DFT results

Formula; Space group; Functional; Vibrational free energy (50 K) [meV/atom]; Vibrational free energy (100 K) [meV/atom]; Vibrational free energy (200 K) [meV/atom]; Vibrational free energy (298 K) [meV/atom]; Vibrational free energy (600 K) [meV/atom]; Vibrational free energy (1000 K) [meV/atom]
Sr6YMnB6O18; P-1; r²SCAN+U; 87; 86; 76; 60; -21; -181
Cd2Ge2AsP3; C2; r2SCAN; 37; 33; 15; -13; -140; -368
YMn3(BO3)4; R3; r²SCAN+U; 98; 97; 91; 79; 12; -128
ZnErAsO; P4/nmm; r2SCAN; 39; 35; 17; -11; -138; -364
CaAl9ZrO15(BO3); P63/m; r2SCAN; 92; 91; 87; 78; 18; -113
C24H20BCs; I-42m; r²SCAN+rVV10; 217; 216; 211; 203; 161; 70
AgZn2GaSe4; I-42m; r2SCAN; 26; 21; -3; -37; -187; -444
Pt2MgAgO6; Cmmm; r2SCAN; 70; 68; 60; 44; -39; -204
KSbP2O8; R-3; r2SCAN; 89; 87; 78; 62; -17; -173
Pd2Se3; Cmcm; r²SCAN+rVV10; 28; 23; 1; -32; -176; -426
Al2CuAgTe4; I-42m; r²SCAN+rVV10; 27; 21; -4; -39; -191; -452
rhodium trifluoride; R-3c; r2SCAN; 62; 61; 52; 35; -52; -225
Ti3NbN4; Pm-3m; r2SCAN; 67; 66; 59; 44; -37; -201
RuLi2F6; P42/mnm; r2SCAN; 59; 57; 48; 30; -62; -240
Y4PtGa12; Im-3m; r2SCAN; 26; 21; 0.0; -33; -178; -429
BaUO6PF; P21/c; r2SCAN; 72; 69; 57; 37; -60; -242